Calculated properties

| Formula | Space group | Functional | Formation energy referenced to the I-4m2 phases of ZrTiO4 and ZrSnO4 [meV per atom] |
|---|---|---|---|
| SnTiZr2O8 | C222 | HSE06 | 0.426 |